crystal & symmetry & functional & remark & formation energy referenced to the Pm$\bar{3}$m phases of LaPb$_{3}$ and LaPd$_{3}$ [meV per atom] \\
\hline
LaPd$_{2}$Pb & P4/mmm, no. 123 & rSCAN & doubtful: it includes the strain energy of another functional's geometry & 140.4 \\